Computed values

* Mg5SeS4 in I4/mmm, gap: own, wavelength: 2000, height: 400: r2SCAN, with independent particles maximum principal index of refraction at λ = 2000 nm 2.31